Be4Te3Se [Amm2] was studied in DFT (r2SCAN), where its unit cell volume equals 356.1 Å³ and its number of atoms in the cell equals 16.